First-principles data

DFT-r2SCAN gives Zr2BBi (P63/mmc) an energy above the hull (EAH) of 73 meV/atom, a cohesive energy of 5.60 eV/atom, a DOS at the Fermi level of 0.51 per eV per atom, a Sommerfeld constant without mass enhancement of 4.84 mJ/(mol K²), a calculated density of 8.39 g/cm^3 and a ΔEf with SOC of -0.626 eV/atom.
r²SCAN+rVV10 predicts that monoclinic La4SiSeS2 (No. 10) has an energy above the hull (EAH) of 16 meV/atom, a cohesive energy of 5.85 eV/atom, a DOS at the Fermi level of 0.38 per eV per atom, a Sommerfeld constant without mass enhancement of 7.12 mJ/(mol K²) and a calculated density of 5.52 g/cm^3.